Simulation summary

| formula | symmetry | case | functional | result |
|---|---|---|---|---|
| monoclinic Sr2Ag(PO4)2 | C2/m | - | r2SCAN | avg. Bader charge (Ag) 1.07 e; avg. Bader charge (Sr) 1.70 e; avg. Bader charge (P) 3.85 e; avg. Bader charge (O) -1.52 e |
| Am2Pd3AuSi4 | P-4m2 | - | r2SCAN | density of states at the Fermi level with spin-orbit coupling 0.79 per eV per atom |
| monoclinic RuTeSe | P2/m | lattice fixed to that of FeTeSe | SCAN+rVV10 | computed energy gap 0.00 eV |
| monoclinic Hf2NiSi | P2_1/m | - | r2SCAN | plasma frequency ωp 3.51 eV; rms Fermi velocity ⟨v_F²⟩^(1/2) 3.59 ×10⁵ m/s; resistivity–mean free path product (ρλ) 15.1 ×10⁻¹⁶ Ω m²; ωp,min 2.77 eV; largest principal plasma frequency 4.22 eV; figure of merit ρλ along the optimal transport axis 10.9 ×10⁻¹⁶ Ω m² |
| PbBiCu4FeS6 | Pmc21 | - | r²SCAN shifted to the HSE06 gap | long-wavelength refractive index 3.32; high-frequency dielectric constant ε∞ 11.0; refractive index at a wavelength of 589 nm 3.94; optical anisotropy Δn in the long-wavelength limit 0.128; optical anisotropy Δn (589 nm) 0.258; lowest photon energy with direct absorption coefficient α_dir ≥ 1 μm⁻¹ 1.54 eV |
| monoclinic K4H2O2BrCl | Pm | - | HSE06+BSE | electron–hole binding energy of the lowest direct excitonic state 1.166 eV; lowest bright exciton energy 4.124 eV; index of refraction at 589 nm (excitons included) 1.709 |
| (10-11) trigonal dititanium carbide surface | R-3m | top layer Ti, then C | r2SCAN | mean in-plane tensile surface stress 1.5 N/m |
| monoclinic ordered Zn0.5Cd0.5SbP | Pm | 1:1 superlattice | PET-OMat-S (machine-learned potential) | B0 43 GPa |
| antiperovskite Mg3BiN | - | - | r2SCAN | formation energy -0.64 eV per atom |
| Ba2ZrTiO6 | Fm-3m | Mn on Zr's site | HSE06 | (2-/-) thermodynamic transition level above the valence band edge 1.87 eV; (2-/-) thermodynamic transition level below the conduction band edge 2.00 eV |
| Sc2S3 | R-3c | - | EV93 | ⟨ε∞⟩ 7.601; long-wavelength refractive index n∞ averaged over polarisation directions 2.757; ne − no 0.031 |
| Ca2ScO3 | Immm | - | HSE06 | lowest zone-center optical phonon frequency (negative if imaginary) 203.2 cm^-1 |
| monoclinic CsP2IO8 | C2/m | - | r2SCAN | computed Eg^dir 3.17 eV; computed band gap with SOC 2.66 eV |
| tetragonal La2Ir2Pt2P3 | I-4m2 | - | r2SCAN | single-crystal elastic constant C11 273 GPa; single-crystal elastic constant C12 119 GPa; single-crystal elastic constant C13 110 GPa; single-crystal elastic constant C33 273 GPa; single-crystal elastic constant C44 67.9 GPa; single-crystal elastic constant C66 89.9 GPa |
| BaTeS3 | Pnma | (100) surface, ending in Te over 3 S, from the bulk band edges | HSE06 | conduction band minimum below the vacuum level 2.60 eV |
| K2VCl4F2 | C2/m | - | HSE06 | computed energy gap 3.02 eV |